DFT results

PtSiS in P21, #4 by r²SCANh -> unit cell volume (Z = 8) 394.6 Å³
WSeTe in P63mc by rev-vdW-DF2 -> unit cell volume 137.2 Å³, number of atoms in the cell 6
Sn4Mg2S5Se in Pmm2, #25 by DFT-PBEsol -> unit cell volume 269.1 Å³, number of formula units Z 1
RhCoMoTa in Pmmm, #47 by hybrid DFT (HSE06) -> unit cell volume 56.16 Å³, number of formula units Z 1
SnSrAu2Cl6 in R-3, #148 by MACE-MPA-0 (machine-learned potential) (remark: doubtful: it relaxed to a cell whose proportions differ from the given one's by over 8%) -> unit cell volume (hexagonal axes) 940.2 Å³, number of atoms in the cell 30
gamma-CsPbI3 in Pnma by PBE+D3 -> unit cell volume 944.2 Å³, number of atoms in the cell 20
BiLaRa2O6 in I4/m, #87 by DFT (r2SCAN) -> unit cell volume 352.0 Å³, number of atoms in the cell 20
Hg2CdTe3 in Imm2, #44 by MACE-MPA-0 (machine-learned potential) -> unit cell volume (12 atoms) 443.1 Å³, volume per atom 36.93 Å³
rutile TiO2 in P42/mnm, #136 by GFN1-xTB (tight binding) -> unit cell volume 55.61 Å³, number of formula units Z 2
SnAuAs in C2, #5 by DFT-PBEsol -> unit cell volume (12 atoms) 289.0 Å³
Ta3Sn2PbSe6 in P-62m by hybrid DFT (HSE06) -> unit cell volume 285.2 Å³, number of formula units Z 1
Be16MnTc2 in R3m, #160 by DFT (r2SCAN) -> unit cell volume (hexagonal axes) 489.6 Å³, number of atoms in the cell 57
SnSr2Se5 in P21212, #18 by r²SCAN+rVV10 -> unit cell volume 1728 Å³, number of formula units Z 8
Au4W in I4/m, #87 by DFT (r2SCAN) -> unit cell volume 170.4 Å³, number of atoms in the cell 10
ZnNiIrBa in R3m, #160 by DFT (r2SCAN) -> unit cell volume (hexagonal axes, 12 atoms) 262.0 Å³
BiTlF4 in R-3m, #166 by WC -> unit cell volume (hexagonal axes, 18 atoms) 323.5 Å³